Computed values

Formula	Symmetry	System	Method	Remark	Result	observed
orthorhombic Al1 Mg1 N1 O1	Pca2₁	-	r2SCAN meta-GGA	-	bulk modulus K 161 GPa	-
rhombohedral PrAlO₃	-	-	optB86b-vdW	-	cell parameter a 5.365 angstrom; cell length c 12.998 angstrom	a = 5.334, c = 12.97 Å (rhombohedral, hexagonal cell)
Au2P2Se6	C2/m	-	r²SCAN+rVV10	-	opaque-surface solar absorptance α_sol 68 %; VLT (10 nm film) 54 %; hyperbolic bandwidth 0.52 eV; mean interband ε″ (800–2500 nm) 8.1	-
trigonal Ba1 O6 Te1 V1	P3̄1c	-	r2SCAN meta-GGA	without LO-TO splitting	top zone-centre optical mode 719 1/cm	-
cubic antiperovskite Sr₃BiN	-	substitutional oxygen on the bismuth site, at the allowed chemical potentials that minimize its formation energy	r²SCAN+rVV10 with HSE06 band edges	-	formation energy ΔE_f with the Fermi level at the center of the bandgap 2.54 eV	-
tetragonal Ho4 O7 S3 Si2	I4₁/amd	-	HSE06 hybrid DFT	4f levels left out	calculated band gap 3.62 eV	-
monoclinic Br3 Ga1	P2₁/c	-	r²SCAN+rVV10	-	ΔE(VB1–VB2) 0.00 eV	-
Sc2InP	C2/m	-	HISS	-	DOS within ~0.4 eV of E_F 0.373 states/eV per atom	-